Computed values

With DFT (r2SCAN), we obtain for La7Ir3 (space group P6_3mc) a conventional cell volume (Z = 2) of 591.2 Å³.